DFT results

DFT (r2SCAN) predicts that wurtzite BP has a max. EO coefficient r_ij of 0.20 pm/V, a maximum electro-optic figure of merit n³r of 5.16 pm/V and a highest n³r normalized by the relative permittivity in the field direction of 0.59 pm/V. DFT (r2SCAN) predicts that Be2Sn2As3P (C2, #5) has a max. EO coefficient r_ij of 1.36 pm/V, a maximum electro-optic figure of merit n³r of 51.2 pm/V and a highest n³r normalized by the relative permittivity in the field direction of 3.99 pm/V. r2SCAN and r2SCAN+rVV10 predicts that POF (P21, #4) has a max. EO coefficient r_ij of 6.60 pm/V, a maximum electro-optic figure of merit n³r of 31.4 pm/V and a highest n³r normalized by the relative permittivity in the field direction of 6.63 pm/V. DFT (r2SCAN) gives Sc4Ti3O12 (P1) a max. EO coefficient r_ij of 9.25 pm/V, a maximum electro-optic figure of merit n³r of 115 pm/V and a highest n³r normalized by the relative permittivity in the field direction of 3.91 pm/V. DFT (r2SCAN) gives Ba3SrMg2Te2O12 (R3m, #160) a max. EO coefficient r_ij of 0.59 pm/V, a maximum electro-optic figure of merit n³r of 4.13 pm/V and a highest n³r normalized by the relative permittivity in the field direction of 0.26 pm/V. DFT (r2SCAN) predicts that SrSi6N8 (Imm2) has a max. EO coefficient r_ij of 1.06 pm/V, a maximum electro-optic figure of merit n³r of 9.35 pm/V and a highest n³r normalized by the relative permittivity in the field direction of 0.74 pm/V. DFT (r2SCAN) predicts that Ca2ZnO3 (Cmc21, #36) has a max. EO coefficient r_ij of 2.64 pm/V, a maximum electro-optic figure of merit n³r of 16.8 pm/V and a highest n³r normalized by the relative permittivity in the field direction of 1.23 pm/V. DFT (r2SCAN) gives 2H beta-CuSCN a max. EO coefficient r_ij of 2.95 pm/V, a maximum electro-optic figure of merit n³r of 46.1 pm/V and a highest n³r normalized by the relative permittivity in the field direction of 7.22 pm/V.